Calculated properties

compound; space group; theory; first-neighbor distance r(Rh–Se) [Å]; first-neighbor distance r(Rh–Cl) [Å]; first-neighbor distance r(Rh–Br) [Å]
Rh2Se2BrCl; Cm; r2SCAN+rVV10; 2.40; 2.50; 2.59